Simulation summary

We ran CHGNet 0.3.0 (machine-learned potential) on Sr2TiMoO6 [#87] and found that its cell volume V is 256.8 Å³, its number of atoms in the cell is 20 and its volume per atom is 12.84 Å³.
We ran PBE on Ga5AlSb6 [#21] and found that its cell volume V (Z = 2) is 721.8 Å³.
When Ta2W2S7Se [P3m1] is calculated with PBE+D3(BJ), the cell volume V is 220.8 Å³, the number of atoms in the cell is 12 and the volume per atom is 18.40 Å³.
We ran PET-OMat-S (machine-learned potential) on Ti2Nb2RuAl7 [#44] and found that its cell volume V is 380.0 Å³, its number of formula units Z is 2 and its volume per atom is 15.83 Å³.